DFT results

SrCoCuGa2 (space group P4/mmm, #123) by TM -> formation energy -0.12 eV per atom
Ti3Ag3Ir2 (space group R-3m) by SevenNet-l3i5 (machine-learned potential) -> shear modulus (Hill average) 36.60 GPa, Young's modulus (Hill average) 102.7 GPa, elastic constant C11 248.2 GPa, elastic constant C12 161.9 GPa, elastic constant C13 132.4 GPa, elastic constant C33 242.9 GPa
Sr2TaNb4O9 (space group P4/mmm, #123), N_O (next to 2 Ta), site fraction 1/18 by HSE03 -> density of states within about 0.4 eV of the Fermi level 0.118 states/eV per atom
NaPO3NH3 (space group P6_3, #173), N_i, μi fixed by the host's decomposition phases by r2SCAN with HSE06 band edges -> formation energy with Fermi level at valence band top (charge +1) 1.64 eV, formation energy with Fermi level at valence band top (charge 0) 3.86 eV, formation energy with Fermi level at valence band top (charge -1) 7.53 eV, formation energy with Fermi level at valence band top (charge -2) 13.12 eV, formation energy with Fermi level at valence band top (charge -3) 17.78 eV
Li3MoO3F3 (space group R3, #146), +1% equibiaxial strain in (0001) by DFT (r2SCAN) -> lowest optical phonon at the zone centre (negative if imaginary) 158.7 cm⁻¹, mean electronic relative permittivity 2.824, long-wavelength refractive index (mean over directions) 1.681, birefringence (extraordinary less ordinary index) -0.133
RbCaUI6 (space group P-31c, #163) by r2SCAN+U -> site moments (U) 2.87 μB
rhombohedral AgTaO3 (space group R3c, #161) by r2SCAN+rVV10 -> formation energy -2.27 eV per atom
La5As2O10Br (space group C2/m) by DFT (r2SCAN) -> energy above hull 0.0 meV/atom, cohesive energy 6.15 eV/atom, density 5.88 g/cm³
ordered GaP0.2As0.2Sb0.6 (space group R3m, #160), under uniaxial strain of +0.5% in the [11-20] direction by DFT (r2SCAN) -> energy relative to the unstrained cell 0.142 meV/atom, uniaxial stress, positive in tension 0.388 GPa
MgAg4 (space group C2/m, #12) by DFT (r2SCAN) -> field gradient Vzz (Mg) -0.15 ×10²¹ V/m², field gradient's asymmetry (Mg) 0.36, quadrupole coupling size (Mg) 0.699 MHz, highest NQR line (Mg) 0.205 MHz
In2HfO5 (space group Pnma, #62), 300 K by DFT (r2SCAN) -> frequency below which heat is carried in 100 nm grains (50%) 70 cm-1, frequency below which heat is carried in 100 nm grains (90%) 405 cm-1
BaCa4Cu2N4 (space group P4/ncc), at 300 K by DFT (r2SCAN) -> frequency below which heat is carried in 100 nm grains (50%) 77 cm-1, frequency below which heat is carried in 100 nm grains (90%) 200 cm-1